Simulation summary

Within r²SCAN+rVV10, the YF3(001)/RuAl(110) interface (remark: this method failed a lab check: a work of adhesion's change between two substrates) is found to have a work of separation (WoS) of 0.720 J/m^2, a W_adh (upper limit 2 × metal surface energy) of 0.723 J/m^2 and a θc of 137 °.
La2NiGa7 (P-4m2) was studied in DFT-r2SCAN, where its (ρλ)_max (worst transport axis) equals 41.0 ×10⁻¹⁶ Ω m².
Within DFT-PBEsol, HfPtPdCu (I-4m2) is found to have a lowest optical-branch frequency at the BZ center (negative for an imaginary mode) of 125.9 cm^-1.
Within DFT-r2SCAN, CaSiP2 (P41212) is found to have an avg. Bader vol. (Ca) of 14.2 Å^3, an avg. Bader vol. (Si) of 8.6 Å^3 and an avg. Bader vol. (P) of 30.9 Å^3.
Li2AgF3 (P-3m1) was studied in DFT (LDA), where its atomic volume equals 9.4 Å³/atom.
Fe replacing Mg in MgPdPt2O6 (Cmmm) was studied in DD-RSH-CAM, where its (+1/0) thermodynamic transition level above the valence band edge equals 1.23 eV and its (+1/0) thermodynamic transition level below the conduction band edge equals 1.41 eV.
Within DFT-r2SCAN, LiCaAs (Pnma) (absolute temperature 600 K) is found to have a lattice thermal conductivity (kL) of 2.5 W/(m·K), a κL (isotopically pure) of 2.5 W/(m·K), a polycrystalline lattice thermal conductivity (100 nm grain size) of 2.1 W/(m·K), a lattice heat diffusivity of 1.3 mm²/s, an isochoric heat capacity per unit volume of 1.97 MJ/(m³ K) and an anharmonic phonon linewidth as a percentage of phonon frequency (weighted by heat capacity) of 3.4.
Within r²SCAN+rVV10, Na2PuSn3Se6 (C2/m) is found to have a magnetic moment per atom of 0.00 Bohr magnetons per atom.
Ti2WSi2 (P4/mbm) was studied in DFT-r2SCAN, where its EFG tensor eigenvalue Vzz for Ti equals -1.73 ×10²¹ V/m², its electric field gradient asymmetry η at the titanium nucleus equals 0.31, its abs(CQ) for Ti equals 10.4 MHz, its highest pure quadrupole resonance frequency of titanium equals 2.20 MHz, its EFG tensor eigenvalue Vzz for W equals 9.98 ×10²¹ V/m² and its electric field gradient asymmetry η at the tungsten nucleus equals 0.00.
YMgCu2 (P63/mmc) was studied in DFT-r2SCAN, where its K0 equals 76 GPa.
Within MACE-MPA-0 (machine-learned potential), BaLuCuAlO5 (P4mm) is found to have a lowest optical-branch frequency at the BZ center (negative for an imaginary mode) of 80.09 cm^-1.
Within DFT-HSE06, ordered GaAs0.75Sb0.25 (P-43m) is found to have a calculated minimum direct band gap of 0.781 eV. In experiments on GaAs0.75Sb0.25 (alloy, F-43m), the band gap is 1.08 eV (film, 300 K, photoemission).